DFT results

At the DFT (r2SCAN) level, Be<sub>3</sub>MoN<sub>4</sub> (#31) shows a dimensionless Fröhlich parameter α (electrons) of 1.23, a binding energy of the large electron polaron of 136.2 meV, a phonon-renormalised electron mass (Fröhlich polaron) of 2.078 m₀, an average energy of the polar LO modes of 109 meV, a high-frequency dielectric constant ε<sub>∞</sub> used in the polaron model of 6.45 and a total (electronic + ionic) dielectric constant used for polaron modeling of 14.1.
At the r2SCAN+rVV10 level, TlTeF5 (Pnma) shows a dimensionless Fröhlich parameter α (electrons) of 7.18, a hole Fröhlich coupling constant α of 9.95, an average energy of the polar LO modes of 29 meV and a total (electronic + ionic) dielectric constant used for polaron modeling of 10.0.